First-principles data

r2SCAN + SOC predicts that holes in BiGeTe3 [P-31m, No. 162] (remark: The undoped crystal's own electrons and holes change the coefficient by 10 μV/K or more up to 10¹⁸ per cm³ at 300 K, up to 10¹⁹ at 600 K and up to 10²⁰ at 900 K, and the second set's often at heavier doping and lower temperature too. Those values, of which some even have their sign reversed, hang on the gap, and on giving electrons and holes the same relaxation time. r2SCAN usually makes a gap too narrow. HSE06 gives these bands a gap of 0.08 eV) has a thermoelectric power at 600 K and a carrier density of 1e+18 cm⁻³ of -40 μV K⁻¹, a thermoelectric power at 600 K and a carrier density of 1e+19 cm⁻³ of 171 μV K⁻¹, a thermoelectric power at 600 K and a carrier density of 1e+20 cm⁻³ of 184 μV K⁻¹ and a thermoelectric power at 600 K and a carrier density of 1e+21 cm⁻³ of 71 μV K⁻¹.
DFT (r2SCAN) gives a neutral Al vacancy (V_Al) in LaTi2Al20 intermetallic [Fd-3m, No. 227] (Al-rich chemical potential, lattice site 16c, frac. coords. [0, 0, 0]) a formation energy before relaxation of 0.71 eV and a ΔM_net of 0.0 μ_B.
DFT (r2SCAN) predicts that a SrZr(PO4)2(011) slab [P-1, No. 2] (terminated by O (out of 3 O), with 2 O (out of 3 O) and O beneath) has an E − E_VBM of occupied surface states of 0.77 eV, a depth of empty surface states below the conduction band minimum of 0.10 eV and an average surface stress (fxx + fyy)/2 (positive in tension) of 2.0 N/m.
r2SCAN+rVV10 gives Mo5Si3(100) on a TiC(100) substrate a W_sep of 3.11 J m⁻², a shortest distance across the interface of 2.12 Å and a V_CPD of -0.33 eV.
r2SCAN+U gives Ca4Mn3SbO12 [P-1, No. 2] a Sb-site Vzz of -0.99 ×10²¹ V/m², a Sb-site field-gradient asymmetry parameter of 0.77, a Sb quadrupolar coupling constant CQ (absolute value) of 13.0 MHz and a maximum antimony nuclear quadrupole resonance (NQR) frequency of 3.57 MHz.
DFT (r2SCAN) predicts that magnesium manganese selenide (MgMnSe2) [R-3m, No. 166] has a Mn 3d PDOS per atom integrated over occupied states of 5.3, a DOS-weighted average of E − E_VBM over occupied Mn 3d states of -2.97 eV, a Se 4p PDOS per atom integrated over occupied states of 5.3 and a DOS-weighted average of E − E_VBM over occupied Se 4p states of -2.78 eV.
r2SCAN+rVV10 with HSE06 band edges gives P-3m1 Ge2Sb2Te5(0001) on P63/mmc Na3As(0001) a valence band lineup (Ge2Sb2Te5 measured from Na3As) of -0.10 eV and a conduction band lineup (Ge2Sb2Te5 measured from Na3As) of -0.49 eV.
r2SCAN with HSE06 band edges predicts that a native P interstitial (P_i) in BeSiP2 [I-42d, No. 122] (under the most favorable growth conditions for the defect) (remark: further charges may be stable) has an E_form at the VBM (q = +3) of 3.44 eV, an E_form at the VBM (q = +2) of 3.12 eV, an E_form at the VBM (q = +1) of 2.95 eV, an E_form at the VBM (q = 0) of 4.30 eV and an E_form at the VBM (q = -1) of 5.52 eV.
DFT (r2SCAN) predicts that ordered Mg0.5Zn0.5TiO3 [R3, No. 146] has a Zn quadrupolar coupling constant CQ (absolute value) of 6.87 MHz and a maximum zinc nuclear quadrupole resonance (NQR) frequency of 2.06 MHz.
r2SCAN+D3(BJ) gives MoWAu10 [C2/m] a volume per atom of 17.2 Å3/atom.
r2SCAN+rVV10 predicts that cadmium indium tin phosphide (CdIn2SnP4) [I-4, No. 82] (temperature: 300) has a phonon thermal conductivity along the c axis at 300 K from r2SCAN Boltzmann transport calculations of 23.68 W/mK.
DFT (r2SCAN) gives La2Zn7In intermetallic [P-4m2, No. 115] a plasma frequency along the a axis of 4.9 eV and a c-axis plasma frequency of 3.9 eV.
r2SCAN+rVV10 with HSE06 band edges predicts that the InAs(100)/PbS(100) heterojunction has a valence band lineup (InAs measured from PbS) of 0.198 eV.
DFT (r2SCAN) predicts that the (001) surface of ScPdGa2 [Cmcm] (ending in Ga over ScPd) has a surface energy σ of 1.59 J m⁻².
r2SCAN + SOC predicts that Ge3Te2Se [Pmmn, No. 59] (remark: The undoped crystal's own electrons and holes change the coefficient by 10 μV/K or more up to 10¹⁹ per cm³ at 600 K and up to 10²⁰ at 900 K, and the second set's often at heavier doping and lower temperature too. Those values hang on the gap, and on giving electrons and holes the same relaxation time. r2SCAN usually makes a gap too narrow. HSE06 gives these bands a gap of 0.44 eV) has a Sa (undoped, 300 K) of 276 μV K⁻¹.
r2SCAN+rVV10 gives silicon(IV) selenide [Cmc21, No. 36] a computed smallest direct band-gap energy Eg,dir of 1.49 eV.
DFT (r2SCAN) predicts that Li8GeO6 [P63cm] has a valence-band hole effective mass within the ab plane of 5.0 m_0 and an effective mass of holes in the c direction of 20 m_0.
DFT (r2SCAN) gives a dilute P impurity in fluorite-type cobalt disilicide an enthalpy of solution of P of -0.27 eV, a phosphorus solution energy E_sol at saturation of 0.18 eV and a ΔV_rel(P) of -1.1 Å³.
hybrid DFT (HSE06) predicts that ruthenium nickel platinum silicide (Ru2NiPtSi2) [P4/mmm, No. 123] has an electronic DOS in a window of about ±0.2 eV centered on the Fermi energy of 0.432 states/eV per atom, a GH of 98.83 GPa, a VRH-averaged elastic modulus E of 260.7 GPa, a c11 of 369.9 GPa, a c12 of 174.9 GPa and a c13 of 171.3 GPa.
DFT (r2SCAN) predicts that PtAg3Au4 [I4/mmm] has a computed band-gap energy of 0.00 eV.
DFT (r2SCAN) predicts that lanthanum titanium niobium nitride (LaTi3NbN5) [Pmm2, No. 25] has a rigidity modulus of 155 GPa and a Young's modulus of 384 GPa.
r2SCAN+DMFT at 600 K with a fixed double counting predicts that Co2Ni5 intermetallic [C2/c, No. 15] has a minimum of the magnetic-ion character at the VBM and at the CBM (DMFT, 0 if gapless or if the gap is set by a wide band) of 0.00 %.
r2SCAN+rVV10 predicts that rubidium monophosphide [Pnma, No. 62] has an absorptive part of the interband relative permittivity at 0.5 eV of 7.3, an absorptive part of the interband relative permittivity at 0.75 eV of 1.8, an absorptive part of the interband relative permittivity at 1 eV of 0.37, an absorptive part of the interband relative permittivity at 1.25 eV of 0.21, an absorptive part of the interband relative permittivity at 1.5 eV of 0.15 and an absorptive part of the interband relative permittivity at 2 eV of 1.5.
hybrid DFT (HSE06) gives Mg5SeS4 [R-3m] a computed smallest direct band-gap energy Eg,dir of 3.94 eV and a bandgap calculated with spin–orbit coupling (SOC) of 2.80 eV.